Simulation summary

formula	symmetry	functional	harmonic heat capacity at 298 K by r2SCAN [J/(mol K)]
Ga2Be2O5	Ima2, orthorhombic	r²SCAN, harmonic, at constant volume	146.7
W2O5	Cmmm, orthorhombic	r²SCAN, harmonic, at constant volume	128.1